interface between MgPd and c-BN(001)
functional: DFT-r2SCAN
specific interfacial energy: 4.19 J m-2

interface between V2Ga5 and AlGaN2(000-1)
functional: DFT-r2SCAN
specific interfacial energy: 1.58 J m-2

interface between YIn3 and β-Ga2O3(001)
functional: DFT-r2SCAN
specific interfacial energy: -2.15 J m-2

interface between hafnium and c-BN(001)
functional: DFT-r2SCAN
specific interfacial energy: 1.26 J m-2